Computed values

compound; symmetry; method; electron m* at 4° relative to the a axis [m_0]
C14H15N3O4S; P-1; r²SCAN+rVV10; 11